DFT results

We ran Boltzmann equation in PET-MAD, on a structure that the potential relaxed and DFT didn't on LaRhTeO₆ in P312 (temperature: 300) and found that its BTE-calculated κ_latt in the direction of easiest heat flow at 300 K (ML interatomic potential) is 6.71 W/(m·K), its lattice thermal conductivity along the least conductive direction at 300 K (BTE, machine-learned potential) is 4.93 W/(m·K), its κL,max/κL,min at 300 K (MLIP, BTE) is 1.36, its isotropic average of κl at 300 K in the absence of isotopic disorder (MLFF-based Boltzmann transport calculation) is 6.14 W/(m·K), its off-diagonal share of the lattice thermal conductivity at 300 K in an MLIP-based BTE calculation is 3.01 % and its τ_4ph⁻¹/τ_tot⁻¹ for heat-carrying phonons at T = 300 K (machine-learned potential, Boltzmann equation) is 4.8 %.